We ran r²SCAN on monoclinic CoCuS₂ [P2₁/m] and found that its unit-cell volume (Z = 2) is 128.0 Å³. We ran r²SCAN+SOC on KLiAgVTe4 [I-4] and found that its conventional cell volume (16 atoms) is 527.1 Å³ and its volume per atom is 32.94 Å³. When orthorhombic titanium monosilicide (TiSi) [Cmmm] is calculated with r²SCAN+rVV10, the unit cell volume (Z = 2) is 57.29 Å³. When orthorhombic AuBSe₂ [Pna2₁] is calculated with HSE06, the unit cell volume is 315.4 Å³, the number of formula units Z is 4 and the volume per atom is 19.71 Å³. We ran r²SCAN on tetragonal Br₁₂Na₄Pb₃Sn [I4/m] and found that its cell volume V (Z = 2) is 1474 Å³. When CaIrAl4Si2 [P4/mmm] is calculated with PBEsol, the unit cell volume is 142.4 Å³ and the number of atoms in the cell is 8. When rhombohedral Ba₂CeN₂ [R-3m] is calculated with r²SCAN+U, the conventional cell volume (hexagonal axes) is 396.4 Å³, the number of atoms in the cell is 15 and the volume per atom is 26.43 Å³. When monoclinic Mo₄W₅ [C2/m] is calculated with r²SCAN, the conventional cell volume is 284.1 Å³ and the number of formula units Z is 2. When monoclinic BiSbTe₆Y₂ [Pm] is calculated with PBEsol, the conventional cell volume (Z = 1) is 314.4 Å³. When tetragonal LiO₄Pd₂ [I4₁/amd] is calculated with r²SCAN, the unit cell volume is 319.8 Å³, the number of formula units Z is 4 and the volume per atom is 11.42 Å³. When orthorhombic Cl₂O₄PbSb₂Sn [Amm2] is calculated with PBEsol, the unit cell volume is 360.1 Å³ and the number of formula units Z is 2. We ran r²SCAN on orthorhombic B₂MoTi [Amm2] and found that its volume of the conventional unit cell is 82.08 Å³, its number of atoms in the cell is 8 and its volume per atom is 10.26 Å³.